DFT results

Sn₃As₂S₆ (space group P-3) was studied in PET-OMat-S (machine-learned potential), where its volume of the unit cell (11 atoms) equals 286.7 Å³.

LaCuHf₂N₄ (space group Cmcm) was studied in HSE, where its volume of the unit cell equals 404.6 Å³, its number of atoms in the cell equals 32 and its volume per atom equals 12.64 Å³.

fluorite magnesium fluoride was studied in GGA-PBE, where its volume of the unit cell equals 124.9 Å³ and its number of formula units Z equals 4.

LiNbRhIn (space group F-43m) was studied in SevenNet-l3i5 (machine-learned potential), where its volume of the unit cell (Z = 4) equals 262.0 Å³ and its volume per atom equals 16.38 Å³.

VNi₃ (space group P6₃/mmc) was studied in r2SCAN+rVV10, where its volume of the unit cell equals 86.14 Å³ and its number of formula units Z equals 2.

Within r²SCAN, NiPd3Cu2 (space group Cmmm) is found to have a volume of the unit cell (Z = 4) of 317.3 Å³.

Within GGA-PBE, InAgO (space group F-43m) is found to have a volume of the unit cell (12 atoms) of 207.6 Å³.

Within r²SCAN, NbTi2W3N6 (space group P3m1) is found to have a volume of the unit cell of 121.0 Å³ and a number of atoms in the cell of 12.

Within GGA-PBEsol, RuBC (space group Amm2) is found to have a volume of the unit cell of 53.41 Å³, a number of formula units Z of 2 and a volume per atom of 8.902 Å³.

BaSnO₃ (barium tin oxide) (space group R-3) was studied in GGA-PBEsol, where its volume of the unit cell (hexagonal axes) equals 483.0 Å³ and its number of atoms in the cell equals 30.

Hg3SnSe2Br6 (space group C2/m) was studied in PET-MAD-S 1.6 (machine-learned potential), where its volume of the unit cell equals 783.9 Å³, its number of formula units Z equals 2 and its volume per atom equals 32.66 Å³.

Within GGA-PBEsol, Cd2Hg2SSe2Te (space group Amm2) is found to have a volume of the unit cell of 464.0 Å³ and a number of atoms in the cell of 16.

Ga₆N₂P₃As (space group P3m1) was studied in GGA-PBEsol, where its volume of the unit cell equals 209.6 Å³ and its number of formula units Z equals 1.

Within MACE-MPA-0 (machine-learned potential), CsCu₄P₃ (space group R-3m) is found to have a volume of the unit cell (hexagonal axes, Z = 3) of 460.5 Å³ and a volume per atom of 19.19 Å³.

Within r2SCAN+rVV10, VAl₂ (space group Cmmm) is found to have a volume of the unit cell of 171.6 Å³ and a number of formula units Z of 4.

Within LDA, SnGe (space group P-3m1) is found to have a volume of the unit cell of 110.9 Å³ and a number of formula units Z of 2.

LiGa₂Al (space group P4/mmm) was studied in GGA-PBEsol, where its volume of the unit cell equals 62.60 Å³, its number of formula units Z equals 1 and its volume per atom equals 15.65 Å³.

NiPd₂Au₂ (space group I4/mmm) was studied in r2SCAN+rVV10, where its volume of the unit cell (Z = 2) equals 149.4 Å³.

CaPdO₃ (space group P6₃mc) was studied in HSE, where its volume of the unit cell (Z = 2) equals 136.8 Å³ and its volume per atom equals 13.68 Å³.

HRhSe₂ (space group Pmn2₁) was studied in r2SCAN+D3(BJ), where its volume of the unit cell equals 144.7 Å³ and its number of formula units Z equals 2.

Within r²SCAN, UAs₂ (uranium diarsenide) (space group P4/nmm) (remark: doubtful) is found to have a volume of the unit cell of 131.8 Å³ and a number of formula units Z of 2.

Within GGA-PBEsol, Pb₄SSe₂Te (space group I-4m2) is found to have a volume of the unit cell of 466.0 Å³ and a number of formula units Z of 2.

Y₂AlH₂ (space group Cmcm) was studied in r²SCAN, where its volume of the unit cell equals 352.6 Å³ and its number of atoms in the cell equals 20.

Within MACE-MPA-0 (machine-learned potential), MgRuO3 (space group R-3) (remark: doubtful: it relaxed to a cell whose proportions differ from the given one's by over 8%) is found to have a volume of the unit cell (hexagonal axes, 30 atoms) of 325.4 Å³.